Computed values

TASK run on cubic CaSiO3 perovskite (Pm-3m), -1.5% uniaxial strain along [001] finished: calculated bandgap energy = 6.4 eV